Simulation summary

MACE-MPA-0+D3(BJ) (machine-learned potential) predicts that Y2InGaSe6 [P-6m2, no. 187] has a conventional cell volume of 271.9 Å³ and a number of formula units Z of 1.
r2SCAN predicts that Cu2Pd3O8 [C2/m, no. 12] has a cell volume of 286.5 Å³ and a number of formula units Z of 2.
r2SCAN predicts that NaHgH3 [Pm-3m, no. 221] has a volume of the conventional unit cell (Z = 1) of 62.19 Å³.
SG4 gives Sc2Au3Zn [P-3m1] a volume of the conventional unit cell of 106.3 Å³ and a number of formula units Z of 1.
PBEsol gives RuPd5Pt3 [Imm2, no. 44] (remark: doubtful: the cells may be in different spin or electronic states, so their differences needn't come from the stated change) a unit cell volume of 262.3 Å³ and a number of atoms in the cell of 18.
LDA gives In2Ga2P2SbAs [P2, no. 3] a unit cell volume of 197.9 Å³ and a number of formula units Z of 1.
r2SCAN+U gives Ni8Co3Ge(PO4)8 [P1, no. 1] a unit cell volume (Z = 1) of 577.7 Å³.
PBEsol gives GeSi2N4 [Pm, no. 6] a conventional cell volume of 155.1 Å³ and a number of formula units Z of 2.
MACE-MPA-0 (machine-learned potential) gives MoCoAl2 [P4/mmm, no. 123] a unit cell volume of 53.15 Å³ and a number of atoms in the cell of 4.
r2SCAN gives Sr4La4Al6HfWO24 [C2/m, no. 12] a conventional cell volume of 919.2 Å³ and a number of formula units Z of 2.
vdW-DF3-opt2 predicts that SbSiTe3 [R-3, no. 148] has a cell volume (hexagonal axes) of 956.7 Å³ and a number of formula units Z of 6.
PBEsol gives TaCoAl [Imma, no. 74] a volume of the conventional unit cell of 162.4 Å³ and a number of formula units Z of 4.
r2SCAN+rVV10 predicts that Ti2Au3Cd2 [I4/mmm, no. 139] has a volume of the conventional unit cell (14 atoms) of 247.9 Å³ and a volume per atom of 17.71 Å³.
r2SCAN predicts that Pt9Si [Pmma, no. 51] has a cell volume of 613.6 Å³ and a number of atoms in the cell of 40.
WC gives CrP2 [P-6m2, no. 187] a unit cell volume of 42.19 Å³, a number of atoms in the cell of 3 and a volume per atom of 14.06 Å³.
r2SCAN gives Ba2Ni9B6 [R-3c] a unit cell volume (hexagonal axes) of 1238 Å³ and a number of atoms in the cell of 102.
HSE06 predicts that Na2Ni3O5 [P-1] has a unit cell volume of 190.8 Å³ and a number of atoms in the cell of 20.
r2SCAN predicts that SrNi4Si6 [I-42m, no. 121] has a volume of the unit cell (22 atoms) of 319.0 Å³ and a volume per atom of 14.50 Å³.
r2SCAN gives NiZr2S4 [Cm] a conventional cell volume (14 atoms) of 271.0 Å³.
r2SCAN gives TlCd8Rh15O32 [R-3m, no. 166] a unit-cell volume (hexagonal axes) of 2070 Å³ and a number of formula units Z of 3.
PET-OMat-S (machine-learned potential) gives SrCe3Hg4 [Im-3m] a unit cell volume of 478.6 Å³ and a number of formula units Z of 2.
PBE+U predicts that Rb2KCrF7 [P4/mbm, no. 127] has a cell volume (Z = 2) of 400.0 Å³ and a volume per atom of 18.18 Å³.
r2SCAN gives KBaTiNbO6 [F-43m, no. 216] a cell volume (Z = 4) of 511.0 Å³ and a volume per atom of 12.77 Å³.
r2SCAN predicts that ZnPt(CN)2 [Cmcm, no. 63] has a unit cell volume (24 atoms) of 382.8 Å³.
r2SCAN predicts that Y8Rh5C12 [C2/m, no. 12] has a unit cell volume (50 atoms) of 732.0 Å³.
r2SCAN predicts that Lu12Zr10GeSiO42 [Cm] has a unit cell volume of 2014 Å³ and a number of formula units Z of 2.
r2SCAN predicts that KMgH3 [Cmcm, no. 63] has a unit cell volume of 371.8 Å³ and a number of atoms in the cell of 20.
r2SCAN+rVV10 predicts that TiTcI2Cl6 [Cmmm, no. 65] has a unit-cell volume of 565.0 Å³ and a number of formula units Z of 2.
HSEsol gives CoAl2 [Fm-3m, no. 225] a unit cell volume of 171.2 Å³, a number of formula units Z of 4 and a volume per atom of 14.27 Å³.
HSE06 gives KNaO [P4/nmm] a unit-cell volume (6 atoms) of 98.46 Å³ and a volume per atom of 16.41 Å³.
r2SCAN gives BaMnZnP2 [I-4m2, no. 119] a unit cell volume of 213.3 Å³ and a number of atoms in the cell of 10.
rVV10 gives gray Se (remark: doubtful: it relaxed to a cell whose proportions differ from the given one's by over 8%) a unit cell volume (3 atoms) of 80.29 Å³.